compound  symmetry  theory  remark  result
AgZn2GaTe4  I-42m  HSE06+D3  -  unit cell volume 453.8 Å³; number of formula units Z 2
BaLaBS4  C2/m  PBEsol  -  volume of the conventional unit cell 658.6 Å³; number of formula units Z 4; volume per atom 23.52 Å³
GeSi3  I-42d  PET-MAD-S 1.6 (machine-learned potential)  -  conventional cell volume (16 atoms) 332.2 Å³
MoSi2-type Au2Al  -  PET-OMat-S (machine-learned potential)  -  unit cell volume 100.4 Å³; number of atoms in the cell 6; volume per atom 16.73 Å³
PbFe2ZrO6  R32  PBEsol  doubtful  unit cell volume (hexagonal axes) 322.9 Å³; number of atoms in the cell 30
GeSi3O8  Immm  rigid-ion Morse (force field)  -  unit cell volume 206.9 Å³; number of formula units Z 2
ZrRh6Ga  P4/mmm  PBEsol  -  unit cell volume 114.3 Å³; number of atoms in the cell 8
TiRu3  P63/mmc  MACE-MPA-0 (machine-learned potential)  -  unit-cell volume (Z = 2) 113.6 Å³
monoclinic zirconia  P21/c  PET-OMAD-S (machine-learned potential)  -  unit-cell volume 139.3 Å³; number of formula units Z 4
InSn  I41/amd  PBEsol  -  unit cell volume (Z = 4) 207.8 Å³
BaSrSi8O18  P312  PBEsol  -  unit-cell volume 339.3 Å³; number of atoms in the cell 28
YSc2In2N5  Imm2  r2SCAN  -  conventional cell volume 251.3 Å³; number of atoms in the cell 20